When Bi₂CaMg₂ (P3̄m1) is calculated with r²SCAN, the VRH shear modulus G is 26.23 GPa, the Hill Young's modulus EH is 64.29 GPa, the elastic stiffness c11 is 76.95 GPa, the elastic stiffness c12 is 25.83 GPa and the elastic stiffness c13 is 19.69 GPa. We ran PBEsol on A15 SnV₃ (remark: doubtful) and found that its VRH shear modulus G is 11.43 GPa, its Hill Young's modulus EH is 33.59 GPa and its VRH Poisson's ratio is 0.469.